Ba2LaInTe4 in P2/m by r²SCAN+rVV10 -> elastic constant C11 56.9 GPa, elastic constant C12 15.8 GPa, elastic constant C13 27.7 GPa, elastic constant C22 57.3 GPa, elastic constant C23 26.2 GPa, elastic constant C33 52.2 GPa
monoclinic GdNbO₄ by DFT (r2SCAN) -> elastic constant C44 57.2 GPa, elastic constant C55 74.5 GPa, elastic constant C66 50.6 GPa, elastic constant C15 31.1 GPa, elastic constant C25 0.7 GPa, elastic constant C35 -23.2 GPa
rhombohedral RbYO₂ in R-3m by DFT (r2SCAN) -> elastic constant C11 195 GPa, elastic constant C12 55.1 GPa, elastic constant C13 35.6 GPa, elastic constant C33 156 GPa, elastic constant C44 34.1 GPa, elastic constant C14 5.8 GPa
monoclinic LuFe₂O₄ in Pm by r²SCAN+U -> elastic constant C11 202 GPa, elastic constant C12 118 GPa, elastic constant C13 94.2 GPa, elastic constant C22 270 GPa, elastic constant C23 172 GPa, elastic constant C33 310 GPa
monoclinic C₅H₁₀N₂O in Cc by r²SCAN+rVV10 -> elastic constant C11 19.5 GPa, elastic constant C12 8.9 GPa, elastic constant C13 10.2 GPa, elastic constant C22 17.0 GPa, elastic constant C23 9.5 GPa, elastic constant C33 14.6 GPa
hexagonal LaNiZn in P-62m by DFT (r2SCAN) -> elastic constant C11 90.6 GPa, elastic constant C12 57.9 GPa, elastic constant C13 65.3 GPa, elastic constant C33 118 GPa, elastic constant C44 35.8 GPa
Ti3Zn7 in C2/m by DFT (r2SCAN) -> elastic constant C11 209 GPa, elastic constant C12 75.4 GPa, elastic constant C13 55.1 GPa, elastic constant C22 181 GPa, elastic constant C23 81.0 GPa, elastic constant C33 177 GPa
orthorhombic Ag₂AuZn₄ in Cmmm by DFT (r2SCAN) -> elastic constant C11 125 GPa, elastic constant C12 96.4 GPa, elastic constant C13 87.1 GPa, elastic constant C22 175 GPa, elastic constant C23 58.9 GPa, elastic constant C33 143 GPa
hexagonal CeIrSn in P-62m by DFT (r2SCAN) -> elastic constant C11 191 GPa, elastic constant C12 85.7 GPa, elastic constant C13 93.6 GPa, elastic constant C33 192 GPa, elastic constant C44 56.9 GPa
monoclinic Ca₃Cu₂Zn₄ in C2/m by DFT (r2SCAN) -> elastic constant C44 19.6 GPa, elastic constant C55 11.4 GPa, elastic constant C66 24.0 GPa, elastic constant C15 0.4 GPa, elastic constant C25 -6.7 GPa, elastic constant C35 -7.9 GPa
monoclinic La₃PtIn in C2/m by DFT (r2SCAN) -> elastic constant C44 11.4 GPa, elastic constant C55 20.1 GPa, elastic constant C66 6.6 GPa, elastic constant C15 2.2 GPa, elastic constant C25 -5.8 GPa, elastic constant C35 0.6 GPa
triclinic Y₂MoO₄(SeO₃)₂ in P-1 by DFT (r2SCAN) -> elastic constant C44 47.7 GPa, elastic constant C55 52.6 GPa, elastic constant C66 54.6 GPa, elastic constant C14 -1.9 GPa, elastic constant C15 -4.7 GPa, elastic constant C16 12.9 GPa
hexagonal LuAgPb in P-62m by DFT (r2SCAN) -> elastic constant C11 117 GPa, elastic constant C12 48.4 GPa, elastic constant C13 62.1 GPa, elastic constant C33 114 GPa, elastic constant C44 41.2 GPa
tetragonal Ba₂AlMoO₆ in I4/mmm by r²SCAN+U -> elastic constant C11 331 GPa, elastic constant C12 69.8 GPa, elastic constant C13 121 GPa, elastic constant C33 255 GPa, elastic constant C44 107 GPa, elastic constant C66 70.9 GPa
Pd2GeAs in Pmc21 by DFT (r2SCAN) -> elastic constant C11 152 GPa, elastic constant C12 102 GPa, elastic constant C13 105 GPa, elastic constant C22 163 GPa, elastic constant C23 109 GPa, elastic constant C33 177 GPa
monoclinic Mn₃Al₄ in C2/m by DFT (r2SCAN) -> elastic constant C44 89.9 GPa, elastic constant C55 101 GPa, elastic constant C66 56.0 GPa, elastic constant C15 -10.5 GPa, elastic constant C25 -6.8 GPa, elastic constant C35 27.1 GPa